First-principles data

r2SCAN+rVV10 run on LaAcTh2Sb4 (P2/m) finished: energy above the ground-state hull = 3 meV per atom, cohesive energy = 5.30 eV per atom, N(EF) = 0.47 per eV per atom, γ_bare = 8.80 mJ/(mol K²), ρ_calc = 8.00 g/cc, formation energy with SOC = -1.310 eV per atom